| Formula | Space group | System | Functional | Remark | Result |
|---|---|---|---|---|---|
| PdNi3TiZrHfAs4 | Pm | electrons in the conduction band | r2SCAN+SOC | The undoped crystal's own electrons and holes change the coefficient by 10 μV/K or more up to 10²¹ per cm³ at 300 K, up to 10²¹ at 600 K and up to 10²¹ at 900 K, and the second set's often at heavier doping and lower temperature too. Those values hang on the overlap, and on giving electrons and holes the same relaxation time. r2SCAN can close a real gap. HSE06 gives these bands no gap | Seebeck coefficient at 600 K (doping 1e+18 per cm³) -11 μV/K; Seebeck coefficient at 600 K (doping 1e+19 per cm³) -12 μV/K; Seebeck coefficient at 600 K (doping 1e+20 per cm³) -20 μV/K; Seebeck coefficient at 600 K (doping 1e+21 per cm³) -73 μV/K |
| K2NiF4-type Ca2GeO4 | - | electrons in the conduction band | r2SCAN+SOC | - | Seebeck coefficient at 600 K (doping 1e+18 per cm³) -484 μV/K; Seebeck coefficient at 600 K (doping 1e+19 per cm³) -289 μV/K; Seebeck coefficient at 600 K (doping 1e+20 per cm³) -120 μV/K |
| C6H10CdCl4N2 | P2_1/c | p-type carriers | r2SCAN+SOC | - | Seebeck coefficient at 600 K (doping 1e+18 per cm³) 670 μV/K; Seebeck coefficient at 600 K (doping 1e+19 per cm³) 472 μV/K; Seebeck coefficient at 600 K (doping 1e+20 per cm³) 281 μV/K; Seebeck coefficient at 600 K (doping 1e+21 per cm³) 117 μV/K |
| natroxalate (Na2C2O4) | - | p-type carriers | HSE06+SOC | - | Seebeck coefficient at 600 K (doping 1e+18 per cm³) 846 μV/K; Seebeck coefficient at 600 K (doping 1e+19 per cm³) 647 μV/K; Seebeck coefficient at 600 K (doping 1e+20 per cm³) 448 μV/K; Seebeck coefficient at 600 K (doping 1e+21 per cm³) 248 μV/K |